DFT results

PBEsol run on Rb₄BeP₂ (space group R3̄m) finished: unit-cell volume (hexagonal axes, 21 atoms) = 733.2 Å³